First-principles data

DFT (r2SCAN) predicts that tetragonal Y₂MgAg (#123) has a ΔE_f of -0.18 eV per atom. DFT (r2SCAN) predicts that Mg2Cr3VS8 (R-3m) (at 300 K) has a frequency at 50% cumulative lattice thermal conductivity of 53 1/cm and a frequency at 90% cumulative lattice thermal conductivity of 165 1/cm. r2SCAN+U predicts that orthorhombic KEuMnO₃ (#63) has a largest local spin moment inside an integration sphere of 6.09 μB and an E(best non-AM order) − E(best AM order) of -28 meV per magnetic atom. PET-OMat-S (machine-learned potential) predicts that YTi2Ga2 (I4/mmm) has a V/N of 19.8 Å3/atom. DFT (r2SCAN) predicts that FeCo3B4 (Pm) has a ΔE_f of -0.26 eV per atom. DFT-LDA gives rhombohedral Pb₃GeSi₁₀ (#160) an electronic density of states near the Fermi level (within about 0.4 eV) of 0.153 states/eV per atom. DFT (r2SCAN) predicts that orthorhombic tantalum pentoxide (#63) has a static ε_r of 14.8. As measured, Ta2O5 (amorphous) has a static permittivity of 23. r2SCAN shifted to the HSE06 gap predicts that monoclinic CaSnS₂ (#14) has a n(0) of 3.05, a high-frequency dielectric constant ε_∞ of 9.33, a 589 nm refractive index of 3.68, a birefringence in the long-wavelength limit of 0.084, a birefringence Δn at 589 nm of 0.357 and an energy at which direct absorption first reaches 1 per micrometre of 1.48 eV. r2SCAN+rVV10 gives orthorhombic Cu₂HgSnSe₄ (#31) a N(E_F) with SOC of 0.00 per eV per atom. r2SCAN+rVV10 shifted to the HSE06 gap gives tetragonal AgCd₂InSe₄ (#121) a calculated offset of the absorption onset above the band gap of 0.09 eV, an energy at which direct absorption first reaches 10 per micrometre of 2.59 eV, a direct absorption coefficient at 589 nm of 6.9 per μm and a photovoltaic efficiency limit of a 0.5 μm film from direct optical transitions of 30.6 %. DFT (r2SCAN) predicts that monoclinic Ca₄Co₃O₁₀ (#14) (remark: the magnetic order is undecided) has a max. atomic moment of 0.78 μB, a μ_0M_s of 0.18 T and an energy gain of the FM state over the most stable alternative spin configuration of -1 meV per magnetic atom. DFT (r2SCAN) gives tetragonal YMg₂Ge (#123) an ε_2^inter(3 eV) of 12 and an ε_2^inter(5 eV) of 7.2.